Simulation summary

| compound | space group | case | theory | remark | magnetic moment [μB per atom] |
|---|---|---|---|---|---|
| PuPdAl | Imma, #74 | - | DFT (r2SCAN) | - | 0.00 |
| Be2Sn2AsP3 | C2 | - | DFT (r2SCAN) | - | 0.00 |
| Sc3Co2Zn | P4/mmm, #123 | spins ferromagnetic | hybrid DFT (HSE06) | - | 0.12 |
| Cr4PdAlS8 | F-43m, #216 | spins parallel | WC | - | 0.78 |
| Al2V2O7 | P-1, #2 | - | DFT (r2SCAN) | the magnetic order is undecided | 0.18 |
| Rb2NaNpBr6 | P2_1/c, #14 | - | r²SCAN+U | - | 0.40 |
| ZrTi3Ni2 | C2/m | - | DFT (r2SCAN) | - | 0.07 |
| GeMoO4 | I4_1md, #109 | - | DFT (r2SCAN) | - | 0.33 |
| CsRb2CrF6 | P-1, #2 | - | r²SCAN+U | - | 0.30 |
| Fe4CoPdNi2 | I4mm | (100) surface, 5.4 Å film | DFT (PBEsol) | - | 1.86 |
| Ti4Fe2IrRh | P4/mmm, #123 | 1 + 1 superlattice | DFT (PBEsol) | - | 0.18 |
| La3In3Ga | C2/m, #12 | - | DFT (r2SCAN) | - | 0.00 |
| Zn4BeS5 | I-4 | - | r²SCAN+rVV10 | - | 0.00 |
| Pd2ZnAl | Fm-3m, #225 | - | DFT (r2SCAN) | - | 0.00 |
| Cu3TiTe4 | P-43m, #215 | - | DFT (r2SCAN) | - | 0.00 |
| Ca3MnCuO5 | Imm2 | - | r²SCAN+rVV10 | - | 0.40 |
| C12H38CuN16O12 | P-1, #2 | - | r²SCAN+rVV10 | - | 0.01 |
| TiCr3Al2 | P4/mmm, #123 | - | DFT (PBEsol) | - | 1.10 |
| MgW2CoP4 | P-3m1, #164 | - | r²SCAN+rVV10 | - | 0.00 |
| Ga2SeS | P-3m1, #164 | - | HSE06+D3 | - | 0.00 |
| Na2HgPuO6 | Pnnm, #58 | - | DFT (r2SCAN) | - | 0.20 |
| Ba2PbYCu3O7 | Cm, #8 | - | DFT (r2SCAN) | - | 0.00 |
| Sc3MoO6 | Ia-3, #206 | - | hybrid DFT (HSE06) | - | 0.00 |
| Y2TaPdS6 | R-3m | - | r²SCAN+rVV10 | the magnetic order is undecided | 0.10 |
| K2PuTa2O7 | I4/mmm, #139 | - | DFT (r2SCAN) | - | 0.00 |
| Sn3Ge2Te5 | R3m, #160 | - | r²SCAN+rVV10 | - | 0.00 |
| ScZrTiReOs2 | P4mm | - | DFT (r2SCAN) | the magnetic order is undecided | 0.05 |
| HfVSe4 | C2/m, #12 | - | r²SCAN+rVV10 | - | 0.19 |
| rock-salt gadolinium monophosphide | - | - | DFT (r2SCAN) | - | 0.00 |
| Cu6SiO8 | F-43m | - | DFT (r2SCAN) | - | 0.40 |
| barium superoxide | P2_1/c, #14 | - | DFT (r2SCAN) | - | 0.40 |
| MoN9 | I4/m, #87 | - | DFT (r2SCAN) | - | 0.00 |